Calculated properties

[PET-OMat-S (machine-learned potential)] Cu5Rh in Amm2: unit cell volume (Z = 2) = 147.7 Å³
[AM05] CaB2GeO6 in R-3: unit cell volume (hexagonal axes) = 305.4 Å³, number of atoms in the cell = 30, volume per atom = 10.18 Å³
[r2SCAN+U+rVV10] LiNbO3-type ScFeO3: unit cell volume (hexagonal axes) = 324.3 Å³, number of atoms in the cell = 30
[PET-OMAD-S (machine-learned potential)] ZrTa3Si2Ge2 in Fmmm: cell volume = 526.7 Å³, number of formula units Z = 4
[SevenNet-l3i5 (machine-learned potential)] Cr3Ti2Sc in P4/mmm: volume of the unit cell (6 atoms) = 90.32 Å³, volume per atom = 15.05 Å³
[HSE06+D3] Si2H2Cl4 in P2_1/c: cell volume V (Z = 2) = 401.7 Å³
[r2SCAN] Zn14I2O21 in P-3: unit-cell volume (37 atoms) = 395.5 Å³
[SevenNet-0 (machine-learned potential)] VTiCN in R3m: volume of the unit cell (hexagonal axes, Z = 3) = 112.9 Å³
[r2SCAN] SnCdCu2S2Se2 in C2: unit cell volume = 364.9 Å³, number of formula units Z = 2
[LDA] NbRbCl6 in R-3: volume of the conventional unit cell (hexagonal axes, Z = 3) = 579.4 Å³
[r2SCAN] NbPb2ScO6 in Pmm2: unit cell volume = 139.2 Å³, number of formula units Z = 1
[r2SCAN-L] Ag2TiHf in P4mm: conventional cell volume = 73.09 Å³, number of formula units Z = 1, volume per atom = 18.27 Å³